Simulation summary

Formula; Space group; Case; Functional; Remark; Result
(GdxLa1−x)2Sn2O7 (x = 0.375); Fd-3m, cubic; random-alloy phase; HSE06; -; calculated electronic band gap 4.5 eV
Hf2BC; Amm2; -; GGA-PBEsol; -; formation enthalpy -0.5 eV per atom
AgZn2AlSe4; I-42m, tetragonal; -; HSE06; -; calculated smallest direct gap 2.21 eV
a-Hf0.61Ta0.39Ox; -; -; r²SCAN+rVV10; "a learned potential made the glass; this method failed its lab check; its conductivities tend to be low"; "Allen–Feldman thermal conductivity κ_AF at 300 K 0.787 W/m-K; heat diffusivity at 300 K 0.320 mm²/s"